Simulation summary

HgAg2GeTe3S [Cm, monoclinic] by r²SCAN+rVV10 -> static permittivity that screens a point charge 16.3